Calculated properties

Zr3FeGe3 [C2/m] was studied in r2SCAN, where its largest local spin moment inside an integration sphere equals 2.25 μ_B.
Sr3Au3Zn8 [C2/m] was studied in r2SCAN, where its theoretical electronic band gap E_g with SOC included equals 0.00 eV.
The (010) surface of NiSi2P3 [Imm2] (no spin) was studied in r2SCAN, where its surface energy σ equals 0.99 J m⁻².
LaCuZnGa2 [I-4m2] was studied in MACE-MPA-0 (machine-learned potential), where its arithmetic mean of the Voigt and Reuss shear moduli equals 36.99 GPa, its isotropic Young's modulus in the Voigt–Reuss–Hill (VRH) scheme equals 94.35 GPa, its single-crystal elastic constant C11 equals 133.4 GPa, its single-crystal elastic constant C12 equals 26.14 GPa, its single-crystal elastic constant C13 equals 54.72 GPa and its single-crystal elastic constant C33 equals 92.85 GPa.
Within r²SCAN+U, Sr2FeNpO6 [P21/c] is found to have a nearest-neighbour bond length d(Fe–O) of 2.04 Å, a nearest-neighbour bond length d(Np–O) of 2.05 Å and a nearest-neighbour bond length d(Sr–O) of 2.53 Å.
Within r2SCAN, Sc4GaSe2S [P2/m] is found to have an unscreened intraband plasma energy of 3.56 eV, a minimum Drude plasma frequency over polarization directions of 3.22 eV, a first (lowest) plasmon energy of 17.91 eV, a solar absorptance of an opaque sample of 55 %, a visible light transmittance of a 10 nm film of 42 % and a width of the hyperbolic region of 0.00 eV.
Within G0W0 from r²SCAN, V4SiN3 [Cmcm] (start: r²SCAN) is found to have a hot-electron lifetime at 2 eV (G0W0) of 2.52 fs, an inelastic mean free path (IMFP) of 2 eV electrons from G₀W₀ of 0.3 nm, an inelastic lifetime τ of 2 eV holes in the G0W0 approximation of 2.0 fs, a hole IMFP at 2 eV (G0W0) of 0.5 nm and an inelastic mean free path (IMFP) of 5 eV electrons from G₀W₀ of 0.2 nm.
Zr3Ti2Sn3 [P63/mcm] was studied in r2SCAN, where its density of states at the Fermi level with spin-orbit coupling equals 0.54 per eV per atom.